orthorhombic Sr₃Ca₂Cu (Immm, no. 71) by r²SCAN => elastic constant (C11) 28.4 GPa, elastic constant (C12) 10.3 GPa, elastic constant (C13) 6.9 GPa, elastic constant (C22) 34.5 GPa, elastic constant (C23) 9.9 GPa, elastic constant (C33) 31.5 GPa
monoclinic RbTa(PO₄)₂ (C2/m, no. 12) by r²SCAN => elastic constant (C11) 68.5 GPa, elastic constant (C12) 38.3 GPa, elastic constant (C13) 7.0 GPa, elastic constant (C22) 156 GPa, elastic constant (C23) 16.7 GPa, elastic constant (C33) 33.1 GPa
RhUS3 (Pnma) by r²SCAN => elastic constant (C11) 198 GPa, elastic constant (C12) 76.4 GPa, elastic constant (C13) 88.3 GPa, elastic constant (C22) 177 GPa, elastic constant (C23) 63.2 GPa, elastic constant (C33) 131 GPa
rhombohedral Ga₇Sn₆ (R-3m, no. 166) by r²SCAN (remark: elastically unstable) => elastic constant (C11) 49.7 GPa, elastic constant (C12) 54.0 GPa, elastic constant (C13) 34.8 GPa, elastic constant (C33) 54.6 GPa, elastic constant (C44) -6.2 GPa, elastic constant (C14) 6.8 GPa